r²SCAN+D3(BJ) predicts that ordered Mg₀.₄Cd₀.₂Zn₀.₄Te in Imm2 has a cell volume V of 627.3 Å³, a number of atoms in the cell of 20 and a volume per atom of 31.37 Å³.
rVV10 gives Ni₂CuTe₄S₂ in Cm a cell volume V (18 atoms) of 385.2 Å³ and a volume per atom of 21.40 Å³.
r2SCAN predicts that ordered Hf₀.₅Zr₀.₅Si₂ in I-4m2 has a cell volume V of 395.3 Å³ and a number of atoms in the cell of 24.
r2SCAN predicts that NaW3C2N2 in P-3m1 has a cell volume V of 85.36 Å³ and a number of atoms in the cell of 8.
HISS predicts that Ca₄Zn₂NiRu₃ in Cm has a cell volume V (Z = 2) of 409.6 Å³.
PBEsol predicts that ZrAg₂In in Fm-3m has a cell volume V of 300.7 Å³ and a number of atoms in the cell of 16.
HSEsol predicts that diamond-cubic Ge has a cell volume V of 178.7 Å³ and a number of atoms in the cell of 8.
r²SCANh gives Ag₁₆CdZn₇Si₈Se₃₂ in I-4 a cell volume V of 3112 Å³ and a number of formula units Z of 2.
revPBE predicts that ordered Rb₀.₅Li₀.₅Ta₀.₅Nb₀.₅O₃ in R3m has a cell volume V (hexagonal axes) of 414.7 Å³ and a number of atoms in the cell of 30.
PBEsol predicts that FeRuP₂ in C2 has a cell volume V of 99.20 Å³, a number of atoms in the cell of 8 and a volume per atom of 12.40 Å³.
HSE06 gives Th₃P₄ in I-43d a cell volume V (28 atoms) of 641.8 Å³.
r2SCAN gives WTaNbMo₃ in Cmm2 a cell volume V of 196.5 Å³ and a number of formula units Z of 2.
PBEsol predicts that InGa₂Al₃P₆ in P3m1 has a cell volume V (12 atoms) of 253.4 Å³ and a volume per atom of 21.12 Å³.
PBE gives Pd₃PAs in Pmm2 a cell volume V (Z = 1) of 93.87 Å³.
r2SCAN gives Mg₂Al₂O₅ in P-3m1 a cell volume V (9 atoms) of 91.26 Å³.
r2SCAN gives ordered Cd₀.₄Hg₀.₂Zn₀.₄Te in Cm a cell volume V of 649.2 Å³ and a number of atoms in the cell of 20.
PBEsol gives Rb₂CaCl₂Br₂ in I4/mmm a cell volume V (Z = 2) of 480.5 Å³.
LDA predicts that Ta₄Ni₃ in P6/mmm has a cell volume V of 98.32 Å³ and a number of formula units Z of 1.
PBEsol predicts that HfWV₂O₈ in Pmmm has a cell volume V of 130.3 Å³ and a number of atoms in the cell of 12.
BEEF-vdW gives Ag₂BrCl in Cmmm a cell volume V of 519.6 Å³ and a number of formula units Z of 4.
rev-vdW-DF2 predicts that MoSeTe in P3m1 has a cell volume V of 274.0 Å³ and a number of formula units Z of 4.
PBEsol gives Sr5Ca3Ru2N8 in P1 a cell volume V of 295.7 Å³, a number of atoms in the cell of 18 and a volume per atom of 16.43 Å³.
PBEsol gives Ag4In3Sn3 in P2/c a cell volume V (Z = 2) of 461.3 Å³.
r²SCAN0 predicts that Pb₂O₃ in P2₁/c has a cell volume V (Z = 4) of 305.4 Å³.
r²SCAN+rVV10 gives Hf₃Ta₂Ge₃ in P6₃/mcm a cell volume V (16 atoms) of 285.4 Å³.
LDA predicts that TaMoW2 in Fm-3m has a cell volume V (16 atoms) of 250.0 Å³ and a volume per atom of 15.63 Å³.
LAK gives PbGe in P6₃mc a cell volume V (Z = 2) of 138.3 Å³.
r²SCAN+D3(BJ)-ATM gives SrPtWO₆ in P312 a cell volume V (9 atoms) of 126.2 Å³.
r2SCAN gives Y₂Co₅B₄ in Fmmm a cell volume V (Z = 4) of 491.9 Å³.
r2SCAN predicts that Li₂IrSi₃ in P6₃/mmc has a cell volume V (12 atoms) of 169.2 Å³ and a volume per atom of 14.10 Å³.
PET-OMAD-S (machine-learned potential) predicts that SnSi2O6 in C222 has a cell volume V of 291.9 Å³ and a number of formula units Z of 2.
PBEsol gives Mg2In6N in Fm-3m a cell volume V of 824.0 Å³ and a number of atoms in the cell of 36.